Computed values

Crystal	Symmetry	Case	Method	Remark	Result
Rb2SeO4	Pnma, No. 62	-	r2SCAN shifted to the HSE06 gap	-	onset of direct absorption at 1 per μm 6.89 eV; calculated onset above band gap 0.92 eV; onset of direct absorption at 10 per μm 7.22 eV; direct absorption at 589 nm 0.00 per μm; efficiency of an ideal solar cell 0.5 μm thick by direct absorption 0.0 %
HfPt6Cu	P4/mmm, No. 123	-	r2SCAN	-	interband ε2 (3 eV) 17; interband ε2 (5 eV) 9.2
Mg4RhZn3	P4/mmm	-	r2SCAN	-	wavelength (dip in reflectance) 490 nm; reflectance (dip in reflectance) 68 %
GaMoF6	R-3, No. 148	-	r2SCAN+U	-	bulk modulus 34 GPa
ScTi4Zn5	P4/mmm	-	r2SCAN	-	nearest neighbours (Ti–Zn) 2.72 Å; nearest neighbours (Sc–Zn) 2.85 Å
Y3Si5ON9(010) surface	Pbcm, No. 57	outermost layer Y, subsurface 2 N (out of SiON2) and 2 Y, from the bulk band edges	r2SCAN	-	surface ionization energy 3.74 eV
Rb2CaCl2I2	I4/mmm	-	r2SCAN	-	lattice constant a 5.379 Å; lattice constant c 18.59 Å; density 3.309 g/cm³; mean distance to the nearest neighbour 3.085 Å; shortest distance from Ca to its first shell of neighbours 2.689 Å; longest distance from Ca to its first shell of neighbours 2.689 Å
Y3CrGa3Ge2	P-62m, No. 189	-	r2SCAN	-	mean Bader charge (Y) 1.58 e; mean Bader charge (Cr) 0.01 e; mean Bader charge (Ga) -0.56 e; mean Bader charge (Ge) -1.54 e
PtAu3	C2/m, No. 12	-	MACE-MPA-0 (machine-learned potential)	-	formation energy 0.03 eV/atom
BaNiTeO6	P312	-	r2SCAN+U	-	rms displacement along one axis at 0 K (Ba) 0.038 Å; rms displacement along one axis at 0 K (Ni) 0.035 Å; rms displacement along one axis at 0 K (Te) 0.030 Å; rms displacement along one axis at 0 K (O) 0.056 Å
Ni2RhB	Cmcm	-	r2SCAN	-	states at the Fermi level per eV per atom of its element (Ni 3d) 0.98; states at the Fermi level per eV per atom of its element (Rh 4d) 1.11; states at the Fermi level per eV per atom of its element (B 2p) 0.12
HfTa4Nb3	P4/mmm, No. 123	-	r2SCAN	-	colour CIELAB (L*) 72; colour CIELAB (a*) 10; colour CIELAB (b*) 0.00; colour CIELAB (C*) 10
BaAg12	C2/m, No. 12	neutral Ag vacancy (site 1 of 3), 26-atom cell, Ba-rich	rev-vdW-DF2	doubtful: it includes the strain energy of another functional's geometry	formation energy 0.75 eV
Sr6As2NS	P21/c	-	r2SCAN+rVV10	-	field gradient Vzz (As) -4.08 ×10²¹ V/m²; field gradient's asymmetry (As) 0.43; quadrupole coupling size (As) 30.7 MHz; highest NQR line (As) 15.8 MHz; field gradient Vzz (N) -1.40 ×10²¹ V/m²; field gradient's asymmetry (N) 0.78
Sc4RhZn3	Pmmm, No. 47	-	r2SCAN	-	bulk modulus 94 GPa
InAlO3	P63/mmc, No. 194	-	Boltzmann equation in the hybrid HSE06	-	share of the lattice thermal conductivity that is tunnelling between modes at 300 K by the Boltzmann equation in HSE06 1.03 %; ratio of the best direction's lattice thermal conductivity to the worst's at 300 K by the Boltzmann equation in HSE06 1.17; lattice thermal conductivity in its worst direction at 300 K by the Boltzmann equation in HSE06 24.50 W/(m K); mean width of the phonons, as a share of their frequency, at 300 K by the Boltzmann equation in HSE06 1.08 %; mean lattice thermal conductivity in HSE06 at 300 K 27.4 W/(m K)